RbMnSbTe3 in P21/m by DFT-HSE06 => calculated lowest direct bandgap 1.80 eV, calculated E<sub>gap</sub> with SO coupling 1.41 eV
Sr2FeSnO6 in P4/mmm, no. 123 by r2SCAN+U => unscreened Drude ħω_p 2.39 eV, lowest principal unscreened plasma frequency 2.14 eV, lowest plasmon frequency 1.23 eV, onset of interband transitions 0.92 eV, transparency bandwidth above the plasmon resonance 0.37 eV, solar absorptance of an opaque sample 79 %
nchwaningite (Mn<sub>2</sub>SiO<sub>3</sub>(OH)<sub>2</sub>·H<sub>2</sub>O) by r2SCAN+U+rVV10 => electron occupation of the 3d subshell per manganese atom 5.2, band center ε_3d − E<sub>VBM</sub> of occupied Mn states -2.34 eV, electron occupation of the 1s subshell per hydrogen atom 0.3, band center ε_1s − E<sub>VBM</sub> of occupied H states -8.04 eV, electron occupation of the 3p subshell per silicon atom 0.9, band center ε_3p − E<sub>VBM</sub> of occupied Si states -6.36 eV
Cs2B6H6 in Fm-3m by DFT-r2SCAN => bulk modulus 14 GPa